cubic WCo4Pt (space group F-43m) was studied in PBEsol, where its density of states N(E) averaged over approximately E_F ± 0.4 eV equals 1.445 states/eV per atom, its DOS spin polarization near E_F equals -43.82 % and its maximum spin magnetic moment on a single atom equals 0.705 Bohr magnetons. trigonal Ca3Be2Cu2As4 (space group P-3m1) was studied in vdW-DF-cx, where its density of states N(E) averaged over approximately E_F ± 0.4 eV equals 0.154 states/eV per atom. Within optB88-vdW, tetragonal Zr4Zn3Al (space group P4/mmm) is found to have a density of states N(E) averaged over approximately E_F ± 0.4 eV of 0.735 states/eV per atom. A neutral Ti vacancy in Ti2TaNbC4 (space group Pmmm) (32-atom cell) was studied in OFR2, where its density of states N(E) averaged over approximately E_F ± 0.4 eV equals 0.266 states/eV per atom. orthorhombic V3ReS6Se2 (space group Imm2) (constrained to the Ta3ReS6Se2 lattice) was studied in r2SCAN+D3(BJ), where its density of states N(E) averaged over approximately E_F ± 0.4 eV equals 0.218 states/eV per atom, its DOS spin polarization near E_F equals 5.94 % and its maximum spin magnetic moment on a single atom equals 1.170 Bohr magnetons. Within HSEsol, C substituting for N in Y2NO (space group R-3m) (1 in 7) is found to have a density of states N(E) averaged over approximately E_F ± 0.4 eV of 0.207 states/eV per atom. orthorhombic Hf2TiZr6Ag3 (space group Cmmm) was studied in WC, where its density of states N(E) averaged over approximately E_F ± 0.4 eV equals 0.892 states/eV per atom. Nb6MoW5 (space group Imm2) was studied in PBEsol, where its density of states N(E) averaged over approximately E_F ± 0.4 eV equals 0.689 states/eV per atom, its Voigt–Reuss–Hill shear modulus equals 88.33 GPa, its Hill-averaged Young's modulus equals 237.0 GPa, its ω_max(Γ) of the simulation cell equals 256.4 1/cm, its excess enthalpy over a mechanical mixture of Fd-3m NbW and Fd-3m NbMo equals -0.374 meV per atom and its Poisson's ratio (Hill) equals 0.341. Within OFR2, rhombohedral Mo6Pt7 (space group R-3m) (constrained to the Ta6Pt7 lattice) is found to have a density of states N(E) averaged over approximately E_F ± 0.4 eV of 0.932 states/eV per atom. Within HSE06, Hf_Nb (next to 1 C and 5 N) in tetragonal ZrNbCN (space group P4mm) (dopant: Hf, 25%) is found to have a density of states N(E) averaged over approximately E_F ± 0.4 eV of 0.268 states/eV per atom. Si_Ga (site 2 of 5) in monoclinic InGa5N5As (space group Cm) (1 out of 15) was studied in HSE06, where its density of states N(E) averaged over approximately E_F ± 0.4 eV equals 0.055 states/eV per atom. AlGe13C2 (space group Cm) (middle pair) was studied in HSE06, where its density of states N(E) averaged over approximately E_F ± 0.4 eV equals 0.130 states/eV per atom. Within r²SCAN, orthorhombic Zr3NbTi4Ge4 (space group Amm2) is found to have a density of states N(E) averaged over approximately E_F ± 0.4 eV of 0.812 states/eV per atom, an ω_max(Γ) of the simulation cell of 335.7 1/cm and an excess enthalpy over a mechanical mixture of I4/mmm NbTiGe and I4/mmm ZrTiGe of -0.743 meV per atom. tetragonal La2Ir4CuAs3 (space group P-4m2) was studied in SOGGA, where its density of states N(E) averaged over approximately E_F ± 0.4 eV equals 0.471 states/eV per atom. Within GAM, B_C in orthorhombic V4AlC2 (space group Cmcm) (1 out of 12) is found to have a density of states N(E) averaged over approximately E_F ± 0.4 eV of 0.659 states/eV per atom. triple perovskite Ba3CoTa2O9 was studied in PBEsol, where its density of states N(E) averaged over approximately E_F ± 0.4 eV equals 0.232 states/eV per atom, its DOS spin polarization near E_F equals -98.92 % and its maximum spin magnetic moment on a single atom equals 2.584 Bohr magnetons.